DFT results

## MgZrPd (space group P6̄2m)
r2SCAN results
remark: metallic, and in good metals electrons carry most of the heat
bulk modulus divided by modulus of rigidity: 4.44
longitudinal acoustic velocity: 4.67 km/s
v_t: 1.95 km/s
mean sound velocity v_m: 2.20 km/s
θ_Debye: 246 K
minimum lattice thermal conductivity κ_min: 0.67 W m-1 K-1

## Y₁₀ZnIn (space group I4/mmm)
HSE06 results
average DOS within approximately ±0.4 eV of the Fermi level: 1.127 states/eV per atom
enthalpy of mixing ΔH_mix from the P4/mmm end members Y₅Zn and Y₅In: 4.166 meV atom⁻¹

## PrPtSn (space group Pnma)
r2SCAN results
DOS(E_F): 0.52 per eV per atom

## Sn₃Si₇ (space group Imm2)
PET-MAD-S 1.6 (machine-learned potential) results
frequency of the lowest Γ-point optical mode (negative values denote imaginary frequencies): 50.58 1/cm

## copper(II) selenate (space group C222₁)
r²SCAN+U results
depth of the other spin channel's band edge below the valence band maximum: 0.02 eV
energy of the other spin channel's band edge above the conduction band minimum: 1.54 eV

## orthorhombic ZnSiN2 (space group Pna21)
vdW-DF3-opt2 results
V/N: 10.4 Å3/atom

## Nb₂Fe (space group P3̄m1), pressure: 2.5 GPa
PBEsol+SOC results
average DOS within approximately ±0.2 eV of the Fermi level: 0.760 states/eV per atom

## W₅NiIr₆ (space group Immm)
r2SCAN results
N(E_F) with SOC: 0.55 per eV per atom
cohesive energy with SOC: 6.97 eV per atom

## YAg5S4 (space group Immm)
r2SCAN results
electron effective mass along the c axis: 0.16 mₑ
effective mass of electrons along the crystallographic a axis: 0.18 mₑ
b-axis electron effective mass: 0.27 mₑ

## BeTe (space group F-43m)
AFQMC on cohesion (with the RPA's size correction) results
AFQMC atomization energy per atom: 3.498 eV per atom
correlation share of E_coh: 35 %
experimental value: cohesive energy = 661 kJ/mol (heats of formation)

## RhIrB (space group P2₁/m)
r2SCAN results
calculated band gap: 0.00 eV

## Pnma LaYO₃(110) on top of R3̄m Ba₃V₂O₈(0001)
r²SCAN+rVV10 results
work of separation per unit area: 1.23 J m-2
d_min (film–substrate): 2.48 angstrom
interface dipole: 1.43 eV

## Hf₄Mn₃Cu (space group Pmmm)
r2SCAN results
N(E_F) with SOC: 1.09 per eV per atom
cohesive energy with SOC: 4.75 eV per atom

## melt-quenched amorphous lanthanum-oxygen (40 at.% La and 60 at.% O), point defect Au_La, site-averaged
HSE06 results
remark: this method missed its lab check; a learned potential made the glass
vertical charge transition level above the VBM, charge -1 to -2: 2.94 eV
E_C − E_t, vertical transition -1 → -2: 1.79 eV

## Sr₂ZnTeO₆ (space group C2/m)
r2SCAN results
ρ: 6.13 g/cm^3

## AgMgCrCl₆ (space group P3̄1c)
HSE06 results
calculated band gap: 3.26 eV

## Cu₂CrCl₆ (space group P1̄)
r²SCAN+U+rVV10 results
net magnetization: 0.22 μB/atom

## Ta₂CrMn₈Al (space group Cm)
r2SCAN results
aluminum 3p occupation number per atom: 2.7
centre of gravity of the occupied Al 3p states with respect to the Fermi energy: -3.45 eV

## germanium monoselenide (space group R3̄m)
r²SCAN+rVV10 results
electron DOS effective mass: 1.2 mₑ
effective DOS N_c (T = 300 K): 3.5e+19 per cm³
CB1–CB2 separation: 0.37 eV
m_h: 0.52 mₑ
density of states effective mass of holes: 1.0 mₑ
300 K effective density of valence-band states N_V: 2.5e+19 per cm³

## LaMnOSe₂ (space group C2/m), at 300 kelvin
r2SCAN results
remark: metallic, and in good metals electrons carry most of the heat; the lattice part leaves out scattering by electrons, so may be too high
lattice thermal conductivity κ_L of an individual 100 nm crystallite along the a axis: 2.6 W m-1 K-1
lattice thermal conductivity along the b axis within a single 100 nm grain: 3.1 W m-1 K-1
lattice thermal conductivity κ_L of an individual 100 nm crystallite along the c axis: 2.0 W m-1 K-1

## Sr₂MgAu₃Ge₄ (space group P4̄m2)
r2SCAN results
N(E_F) with SOC: 0.33 per eV per atom

## Ti₅VNi₄ (space group P4/m)
r2SCAN results
max. atomic moment: 1.69 μ_B
saturation magnetic polarisation J_s: 0.06 T
absolute spin polarisation at the Fermi level: 15 %
ferromagnetic stabilization energy relative to the lowest competing magnetic order: 35 meV per magnetic atom

## Y₄Cu₃In (space group R3̄m)
r2SCAN results
electric field gradient (EFG) V_zz at indium nuclei: -3.29 ×10²¹ V/m²
EFG asymmetry (In): 0.00
In NQCC (absolute value): 61.4 MHz
highest ν_NQR(In): 10.2 MHz

## I4₁/amd Sn(100) on top of P6₃/mcm Zr₅Ge₃(101̄0)
r²SCAN+rVV10 results
work of separation per unit area: 2.59 J m-2
d_min (film–substrate): 2.93 angstrom
ΔΦ (Sn relative to Zr₅Ge₃): 0.558 eV

## Ta2O5 (space group Cm), Mo on Ta's site, site 2a at 0.48 0 0.45
r²SCAN with HSE06 band edges results
remark: further charges may be stable
PL band width W(300 K) for hole capture by the 0 state: 0.68 eV

## BiAlSeCl4 (space group I-4)
r²SCAN + SOC results
VB spin splitting: 0.00 meV
conduction-band spin splitting: 2 meV

## V₂MnB₂ (space group Immm)
r2SCAN results
bulk elastic modulus: 218 GPa

## Mn₂O₃F (space group Cmcm)
r²SCAN+U shifted to the HSE06 gap results
long-wavelength limit of the optical refractive index n_∞: 2.62
electronic dielectric constant: 6.85
refractive index at a wavelength of 589 nm: 3.25
static electronic birefringence: 0.154
optical anisotropy Δn (589 nm): 0.307
direct absorption onset at α = 1 μm⁻¹: 2.02 eV

## MnTaO₄ (space group P1̄)
r²SCAN+U and HSE06 results
ε(0): 20.9

## Ca₃ScRhO₆ (space group R3̄c), at 300 kelvin
r2SCAN results
frequency at which the normalised accumulated lattice thermal conductivity for 100 nm crystallites reaches 50%: 108 1/cm
frequency at which the normalised accumulated lattice thermal conductivity for 100 nm crystallites reaches 90%: 301 1/cm

## Y₄GeO₈ (space group Pnma), at 600 kelvin
r2SCAN results
Λ_median of heat-carrying phonons: 4.9 nm
median speed of heat-carrying phonons: 2.6 km/s
κ-weighted median phonon relaxation time: 1.9 ps

## C₆H₁₆N₆O₆ (space group P2₁/c)
r²SCAN+rVV10 results
carbon 2p occupation number per atom: 2.1
VBM-referenced center of mass of the occupied C 2p partial DOS: -6.48 eV
hydrogen 1s occupation number per atom: 0.5
VBM-referenced center of mass of the occupied H 1s partial DOS: -8.34 eV
oxygen 2p occupation number per atom: 4.8
VBM-referenced center of mass of the occupied O 2p partial DOS: -4.43 eV